Calculations on BiMg2GaO6 in R3 with r2SCAN yield a volume of the unit cell (hexagonal axes) of 330.6 Å³, a number of atoms in the cell of 30 and a volume per atom of 11.02 Å³.

With EAM (force field), we obtain for MoPt2 in Immm a volume of the unit cell (6 atoms) of 92.40 Å³.

Calculations on CuSiO₃·H₂O dioptase with HSE06+D3 yield a volume of the unit cell (hexagonal axes) of 1407 Å³ and a number of formula units Z of 18.

Calculations on Ba2 S2 Se1 Te1 in Pm, monoclinic with MACE-MPA-0+D3(BJ) (machine-learned potential) yield a volume of the unit cell of 185.3 Å³ and a number of formula units Z of 1.

Calculations on Al1 N3 Si1 Sr1 in Cc, monoclinic with HSE06 yield a volume of the unit cell of 292.3 Å³, a number of formula units Z of 4 and a volume per atom of 12.18 Å³.

Calculations on NbRuCo2 in Pmm2 with PBE yield a volume of the unit cell (12 atoms) of 156.1 Å³.

With r2SCAN, we obtain for BaCaZnSb2 in Cmc21 a volume of the unit cell (20 atoms) of 633.1 Å³.

Calculations on BiSeCl in Pnma with PET-OMAD-S (machine-learned potential) yield a volume of the unit cell (Z = 4) of 333.5 Å³ and a volume per atom of 27.79 Å³.

Calculations on CsCuCl3 in P6122 with r2SCAN+rVV10 yield a volume of the unit cell (Z = 6) of 792.9 Å³ and a volume per atom of 26.43 Å³.

Calculations on CaNiAl4Ge2 in R-3m with PBEsol yield a volume of the unit cell (hexagonal axes, 24 atoms) of 447.4 Å³ and a volume per atom of 18.64 Å³.

Calculations on V3P in P42/n with r2SCAN yield a volume of the unit cell (Z = 8) of 407.4 Å³.

Calculations on In1 Na1 Se2 in P3̄m1, trigonal with PBEsol yield a volume of the unit cell of 95.55 Å³ and a number of atoms in the cell of 4.

With r2SCAN+D3(BJ)-ATM, we obtain for AgAl7 in R-3m a volume of the unit cell (hexagonal axes) of 380.8 Å³, a number of formula units Z of 3 and a volume per atom of 15.87 Å³.

Calculations on Bi1 K1 Mg2 Rb1 Sb1 in Pmm2, orthorhombic with SevenNet-0 (machine-learned potential) yield a volume of the unit cell (Z = 1) of 214.1 Å³.

With PBEsol, we obtain for K4ICl3 in Pm-3m a volume of the unit cell (8 atoms) of 271.4 Å³.

Calculations on O4 Rh1 Sb1 in I4₁md, tetragonal with PBE yield a volume of the unit cell of 277.7 Å³ and a number of atoms in the cell of 24.

Calculations on Hf3Ni2Si3 in Cmcm with r2SCAN yield a volume of the unit cell of 481.9 Å³ and a number of atoms in the cell of 32.

With r2SCAN, we obtain for Mo8Al3B in P422 a volume of the unit cell (12 atoms) of 174.1 Å³ and a volume per atom of 14.51 Å³.

With PBEsol, we obtain for Cr1 K1 O2 in P6₃/mmc, hexagonal (remark: not the ground state) a volume of the unit cell of 94.23 Å³ and a number of atoms in the cell of 8.

Calculations on Al2 Ba2 Sn5 in P4/mmm, tetragonal with r2SCAN yield a volume of the unit cell of 260.3 Å³, a number of atoms in the cell of 9 and a volume per atom of 28.92 Å³.

Calculations on HfTiInGa in P4mm with r2SCAN+SOC yield a volume of the unit cell (4 atoms) of 73.75 Å³.

Calculations on As4 Ga3 In2 Sb1 in Imm2, orthorhombic with HSE06 yield a volume of the unit cell of 525.3 Å³ and a number of atoms in the cell of 20.

Calculations on Rb2Ca2AsSb in P4mm with r2SCAN yield a volume of the unit cell of 229.3 Å³ and a number of formula units Z of 1.

Calculations on Cu3 S2 in P4̄2₁m, tetragonal with r2SCAN yield a volume of the unit cell of 152.7 Å³ and a number of atoms in the cell of 10.